Calculated properties

r2SCAN meta-GGA run on Ba2ZnGe2 (No. 12) finished: mean Bader charge (Ba) = 1.17 e, mean Bader charge (Zn) = -0.11 e, mean Bader charge (Ge) = -1.12 e